With r²SCAN, we obtain for the Nb4CoP(1 0 0) surface in No. 124 (Nb termination above Nb and Co) a work function of 3.7 eV.

Calculations on the YNiP2(1 0 0) surface in No. 119 (7.5 Å film) with r²SCAN yield a work function of 3.9 eV.

Calculations on the inverse perovskite Ti3InN(1 0 0) surface (TiIn termination above Ti2N) with r²SCAN yield a work function of 4.2 eV.

Calculations on the MnCo2Al4(11-20) surface in No. 166 with r²SCAN yield a work function of 4.7 eV.